U₂BiCs₃S₉ in P-3m1 by r²SCAN+rVV10 => volume of the conventional unit cell 430.8 Å³, number of formula units Z 1